{"compound": "Ba2SiGeO6", "space_group": "Fm-3m", "method": "MS0", "cell volume (40 atoms) [Å³]": 462.0, "volume per atom [Å³]": 11.55}
{"compound": "AlBNAs", "space_group": "R3m, rhombohedral", "method": "PET-OMat-S (machine-learned potential)", "volume of the unit cell (hexagonal axes, Z = 3) [Å³]": 152.1, "volume per atom [Å³]": 12.68}
{"compound": "Co4Rh", "space_group": "I4/m", "method": "r2SCAN meta-GGA", "unit cell volume [Å³]": 116.6, "number of formula units Z": 2}
{"compound": "GaNiZr4N2", "space_group": "P-6m2, hexagonal", "method": "BEEF-vdW", "unit-cell volume [Å³]": 125.8, "number of formula units Z": 1}
{"compound": "Li4Rh2HgPb", "space_group": "R3m", "method": "DFT (PBE)", "cell volume (hexagonal axes) [Å³]": 388.3, "number of formula units Z": 3, "volume per atom [Å³]": 16.18}
{"compound": "W2CuAc2La4O13Cl5", "space_group": "P-1, triclinic", "method": "r²SCAN+rVV10", "unit cell volume (Z = 2) [Å³]": 848.3}
{"compound": "SrLi2O2", "space_group": "P-3m1, trigonal", "method": "PBEsol+D3(BJ)", "unit cell volume (5 atoms) [Å³]": 57.28}
{"compound": "Cr2VO7", "space_group": "P63", "method": "r²SCAN+U", "unit cell volume [Å³]": 315.6, "number of formula units Z": 2, "volume per atom [Å³]": 15.78}
{"compound": "Mn3O4 (manganomanganic oxide)", "space_group": "I4_1/amd, tetragonal", "method": "vdW-DF-cx", "unit cell volume [Å³]": 304.9, "number of atoms in the cell": 28}
{"compound": "ZnMgO2", "space_group": "C2/m, monoclinic", "method": "r2SCAN meta-GGA", "unit cell volume [Å³]": 304.3, "number of formula units Z": 8}
{"compound": "PbYb2Se4", "space_group": "Pnma", "method": "r²SCAN+rVV10", "volume of the unit cell (Z = 4) [Å³]": 749.3, "volume per atom [Å³]": 26.76}
{"compound": "InV5C2", "space_group": "Immm, orthorhombic", "method": "r2SCAN meta-GGA", "cell volume V [Å³]": 192.3, "number of formula units Z": 2}
{"compound": "Cs3LuF6", "space_group": "Fm-3m", "method": "DFT (PBEsol)", "unit cell volume (40 atoms) [Å³]": 939.8}
{"compound": "GaIn6AsP2Sb4", "space_group": "Cm, monoclinic", "method": "PET-MAD-S 1.6+D3(BJ) (machine-learned potential)", "cell volume [Å³]": 830.8, "number of formula units Z": 2, "volume per atom [Å³]": 29.67}
{"compound": "U2O2Cl5", "space_group": "Cmmm, orthorhombic", "method": "r²SCAN+rVV10", "cell volume V (Z = 2) [Å³]": 479.5, "volume per atom [Å³]": 26.64}
{"compound": "Cd2SrBa", "space_group": "R3m, rhombohedral", "method": "r²SCAN+SOC", "volume of the conventional unit cell (hexagonal axes) [Å³]": 510.2, "number of formula units Z": 3}
{"compound": "Ti2TaN3", "space_group": "R32, rhombohedral", "method": "r²SCAN+SOC", "unit cell volume (hexagonal axes, 18 atoms) [Å³]": 181.1}
{"compound": "Bi2Ba3O6", "space_group": "I4/mmm, tetragonal", "method": "r2SCAN meta-GGA", "cell volume (Z = 2) [Å³]": 425.3, "volume per atom [Å³]": 19.33}
{"compound": "Nb5MoSi2", "space_group": "P-4m2", "method": "DFT (PBEsol)", "cell volume [Å³]": 126.7, "number of atoms in the cell": 8, "volume per atom [Å³]": 15.84}
{"compound": "Ni (nickel)", "method": "MEAM (force field)", "volume of the conventional unit cell [Å³]": 43.67, "number of atoms in the cell": 4}
{"compound": "Sn3Se4", "space_group": "R-3m, rhombohedral", "method": "r²SCAN+rVV10", "cell volume V (hexagonal axes) [Å³]": 550.8, "number of atoms in the cell": 21}
{"compound": "BiHg2KRbSb", "space_group": "P3m1, trigonal", "method": "r²SCAN+rVV10", "volume of the unit cell (6 atoms) [Å³]": 213.8}
{"compound": "ZrSn2S3Se3", "space_group": "P3m1", "method": "r²SCAN+D3(BJ)", "cell volume V (9 atoms) [Å³]": 218.6, "volume per atom [Å³]": 24.29}
{"compound": "Zn2BeS3", "space_group": "Imm2, orthorhombic", "method": "r²SCAN+D3(BJ)-ATM", "unit cell volume [Å³]": 210.2, "number of formula units Z": 2}